First-principles data

Task: estimate the r²SCAN with HSE06 band edges result for a missing Na atom in Na₈GeAs₄ [Fd3̄m, no. 227] (16c (0, 0, 0)) (remark: further charges may be stable).
Answer: zero phonon line (electron capture at charge 0) 0.32 eV, relaxation energy (electron capture at charge 0) 0.23 eV, mean phonon energy (electron capture at charge 0) 21 meV, lower bound on the Huang Rhys factor (electron capture at charge 0) 11.0 and classical barrier to nonradiative capture (electron capture at charge 0) 0.01 eV

Q: What does PBEsol give for MgCd₂Te₃ [C2, no. 5] (remark: doubtful)?
A: The hole mass (harmonic mean over directions) is 0.370 m_e.

Task: estimate the r2SCAN result for Y₁₂SnSi₄S₂₈ [P1, no. 1].
Answer: formation energy -1.84 eV per atom

Task: estimate the HSE06 + SOC result for a Ge₀.₈₇₅Sn₀.₁₂₅/Si₀.₅₃₁₂₅Ge₀.₄₆₈₇₅ heterostructure, (001) orientation, at the in-plane lattice constant of Si₀.₅Ge₀.₅.
Answer: electron barrier from the first layer into the second -0.141 eV, hole barrier from the first layer into the second 0.802 eV and calculated second layer's gap 0.955 eV